Simulation summary

Task: estimate the r²SCAN+rVV10 result for the (001) surface of CeRuSn (C2/m) (14.4 Å film).
Answer: electronic DOS in a window of about ±0.2 eV centered on the Fermi energy 0.868 states/eV per atom

Task: estimate the r2SCAN meta-GGA result for La2BiCuS5 (Pnma).
Answer: principal component of the electric field gradient at the bismuth site 2.16 ×10²¹ V/m², asymmetry parameter of the electric field gradient at Bi 0.96, magnitude of the Bi quadrupole coupling constant 22.0 MHz, highest Bi NQR frequency 3.38 MHz, principal component of the electric field gradient at the copper site 2.31 ×10²¹ V/m² and asymmetry parameter of the electric field gradient at Cu 0.84

Q: What does r2SCAN meta-GGA give for TiRuPdAl (P4mm)?
A: The ρ × λ (worst axis) is 88.4 ×10⁻¹⁶ Ω m².

Q: What does r2SCAN meta-GGA give for W$_3$Co$_{20}$B$_6$ (Fm-3m)?
A: The plasma energy is 1.74 eV, the root-mean-square Fermi velocity is 1.19 ×10⁵ m/s, the ρ·λ is 23.1 ×10⁻¹⁶ Ω m² and the current spin polarization is 30 %.

Q: What does r2SCAN meta-GGA give for Co-P-Nb amorphous alloy (18 at.% P and 8 at.% Nb, balance Co) (remark: a learned potential made the glass)?
A: The mass density (ρ) is 8.24 g/cm³.

Q: What does r²SCAN+rVV10 give for InNpI$_4$ (C2/c)?
A: The calculated E$_g$^dir is 1.32 eV and the calculated band gap including spin-orbit coupling is 1.12 eV.

Task: estimate the r2SCAN meta-GGA result for wurtzite LiBr.
Answer: bulk modulus B$_0$ 21 GPa
Measurements on LiBr (Fm-3m) find a bulk modulus of 23.8 GPa.

Task: estimate the r²SCAN+rVV10 with HSE06 band edges result for an aluminum-on-gallium antisite in Sr$_2$GaAlSe$_5$ (Cmc2$_1$).
Answer: transition level ε(0/+1) measured from the VBM 0.13 eV and transition level ε(0/+1) measured down from the CBM 2.14 eV

Q: What does DD-RSH-CAM with spin-orbit coupling give for Al2SbAs (P-4m2)?
A: The calculated bandgap energy is 1.24 eV.

Q: What does r²SCAN+rVV10 give for K$_2$PaI$_2$Br$_4$ (C2/m)?
A: The average atomic basin volume of potassium from Bader analysis is 23.8 Å³, the average atomic basin volume of protactinium from Bader analysis is 21.1 Å³, the average atomic basin volume of iodine from Bader analysis is 52.5 Å³ and the average atomic basin volume of bromine from Bader analysis is 41.6 Å³.

Task: estimate the HSE06+SOC result for the junction between GaSb and InPSb (Sb content 18.75%) (substrate: GaSb(110)).
Answer: E$_c$(InP$_{0.8125}$Sb$_{0.1875}$) - E$_c$(GaSb) -0.646 eV, E$_v$(GaSb) - E$_v$(InP$_{0.8125}$Sb$_{0.1875}$) 0.617 eV, calculated E$_g$(GaSb) 0.593 eV and calculated E$_g$(InP$_{0.8125}$Sb$_{0.1875}$) 0.564 eV

Task: estimate the r2SCAN meta-GGA result for Sr2Al6O11 (Pnnm).
Answer: wavenumber shift per unit pressure of the highest-lying mode 6.1 cm-1/GPa, mode gamma of the highest-energy phonon 0.76, γ$_{min}$ for phonon modes with ω ≥ 50 cm-1 -0.03 and K$_0$ 121 GPa

Task: estimate the r2SCAN meta-GGA result for thortveitite-type Mg2As2O7 (C2/m).
Answer: elastic stiffness constant C$_{11}$ 174 GPa, elastic stiffness constant C$_{12}$ 71.6 GPa, elastic stiffness constant C$_{13}$ 82.0 GPa, elastic stiffness constant C$_{22}$ 174 GPa, elastic stiffness constant C$_{23}$ 102 GPa and elastic stiffness constant C$_{33}$ 213 GPa

Q: What does r²SCAN+rVV10 give for Cs2P2S6 (Immm)?
A: The bulk modulus B$_0$ is 12 GPa.

Q: What does r2SCAN meta-GGA give for TaCo$_4$Zn (F-43m)?
A: The calculated density is 10.9 g/cm³.

Task: estimate the GGA-PBEsol result for the BaIr (11-20) surface (R-3m) (8.7 Å thick).
Answer: avg. NN distance r$_{NN}$ 2.778 Å, film thickness t from the outermost nuclear positions 6.824 Å and separation of the closest pair of atoms 2.439 Å